Simulation summary

At the r2SCAN level, tetragonal Nb₅Sb₂Ti (P-4m2) (remark: metallic, and in good metals electrons carry most of the heat) shows a bulk over shear modulus of 2.61, a longitudinal sound speed of 5.49 km/s, a transverse sound speed of 2.76 km/s, a mean sound speed of 3.10 km/s, a Debye temperature of 350 K and a minimum lattice thermal conductivity of 0.88 W/(m K).
According to r2SCAN, orthorhombic Au₂Sr₃Zn (Pnma) has a nearest neighbours (Au–Zn) of 2.63 Å and a nearest neighbours (Sr–Zn) of 3.21 Å.